We ran DFT (PBE) on monoclinic C6Ti2VZr3 [No. 12] and found that its unit cell volume (Z = 2) is 273.2 Å³ and its volume per atom is 11.38 Å³.

We ran r2SCAN meta-GGA on tetragonal Au2BaF8 [No. 97] and found that its cell volume V (Z = 2) is 404.6 Å³.

We ran r²SCAN+rVV10 on orthorhombic As3MoNi3 [No. 25] and found that its cell volume is 967.4 Å³ and its number of formula units Z is 10.

We ran DFT (PBE) on orthorhombic Cd4CoPr [No. 51] and found that its volume of the unit cell is 266.4 Å³, its number of atoms in the cell is 12 and its volume per atom is 22.20 Å³.

We ran DFT (PBEsol) on Ga4B3As7 [R3m] and found that its volume of the conventional unit cell (hexagonal axes) is 784.3 Å³, its number of atoms in the cell is 42 and its volume per atom is 18.67 Å³.

We ran DFT-LDA on fcc indium metal and found that its cell volume (4 atoms) is 98.18 Å³.

When Ca2CrVO6 [P21/c] is calculated with r²SCAN+U, the unit cell volume (20 atoms) is 212.6 Å³.

When monoclinic Cl6Co2Cs [No. 12] is calculated with r²SCAN+U+rVV10, the unit cell volume is 467.1 Å³ and the number of atoms in the cell is 18.

We ran DFT (PBEsol) on hexagonal Ga2InSb3 [No. 186] and found that its cell volume V is 366.1 Å³ and its number of atoms in the cell is 12.

When AlAsO4 [Cmcm] is calculated with SevenNet-l3i5 (machine-learned potential), the unit-cell volume (Z = 4) is 262.1 Å³ and the volume per atom is 10.92 Å³.

When orthorhombic In2NbRh4Ta3 [No. 38] is calculated with HSE06 hybrid DFT, the unit-cell volume (20 atoms) is 336.4 Å³.

We ran HSE06+D3 on tetragonal Al7P8S32Tl [No. 82] and found that its cell volume (96 atoms) is 2060 Å³ and its volume per atom is 21.46 Å³.

When Mn3NZn antiperovskite is calculated with HSE06 hybrid DFT, the unit cell volume is 66.64 Å³ and the number of formula units Z is 1.

When Ta5VPt2 [P-4m2] is calculated with DFT (PBEsol), the volume of the conventional unit cell (8 atoms) is 131.3 Å³ and the volume per atom is 16.41 Å³.

When Rb2VO3 [Cmce] is calculated with PBE+U, the unit cell volume is 988.8 Å³ and the number of formula units Z is 8.

We ran r2SCAN meta-GGA on NaCl-type stannous selenide and found that its volume of the unit cell (Z = 4) is 218.2 Å³.

When orthorhombic CoCuO4Ti [No. 74] is calculated with DFT (PBEsol), the unit cell volume (Z = 4) is 275.8 Å³.

When orthorhombic AlMo5 [No. 65] is calculated with r2SCAN meta-GGA, the unit cell volume (12 atoms) is 185.2 Å³.

When CdCoO2 [Cmmm] is calculated with DFT (PBE), the unit cell volume is 94.36 Å³ and the number of atoms in the cell is 8.

We ran PET-OMAD-S (machine-learned potential) on trigonal C2Ge2Pb3Sn [No. 156] and found that its unit cell volume (8 atoms) is 190.5 Å³.

We ran r2SCAN meta-GGA on cubic Ge13Nd3Os4 [No. 223] and found that its unit cell volume is 759.6 Å³, its number of atoms in the cell is 40 and its volume per atom is 18.99 Å³.

When orthorhombic C2Fe3 [No. 63] is calculated with HISS (remark: doubtful: the cell isn't fully relaxed), the cell volume V (20 atoms) is 183.7 Å³.

When SbOBr [P4/nmm] is calculated with PBEsol+U, the unit cell volume (Z = 2) is 119.6 Å³.

When monoclinic Al3B2N6Sc [No. 8] is calculated with DFT (PBEsol), the conventional cell volume is 243.1 Å³, the number of formula units Z is 2 and the volume per atom is 10.13 Å³.

We ran r2SCAN meta-GGA on orthorhombic F2O3SeZr [No. 62] and found that its volume of the conventional unit cell (Z = 4) is 484.7 Å³.

We ran DFT (PBEsol) on monoclinic HfO6SiZn2 [No. 14] and found that its volume of the conventional unit cell is 193.6 Å³ and its number of atoms in the cell is 20.

When hexagonal C3CoN3Sr3 [No. 176] is calculated with HSE06 hybrid DFT, the unit cell volume is 350.9 Å³ and the number of atoms in the cell is 20.

When PdTeS [P3m1] is calculated with r²SCAN+rVV10, the cell volume (Z = 1) is 61.14 Å³ and the volume per atom is 20.38 Å³.

When tetragonal GeSiSn2 [No. 122] is calculated with HSE06 hybrid DFT, the unit-cell volume is 446.1 Å³, the number of atoms in the cell is 16 and the volume per atom is 27.88 Å³.

When orthorhombic AgCu2I4Rb [No. 23] is calculated with r²SCAN+rVV10, the volume of the unit cell is 557.6 Å³ and the number of atoms in the cell is 16.

We ran r²SCAN+rVV10 on monoclinic KMnSe4Th [No. 11] and found that its cell volume (Z = 2) is 383.3 Å³ and its volume per atom is 27.38 Å³.

We ran r²SCAN+D3(BJ) on BiSb7O4S8 [I4mm] and found that its unit cell volume is 796.4 Å³, its number of atoms in the cell is 40 and its volume per atom is 19.91 Å³.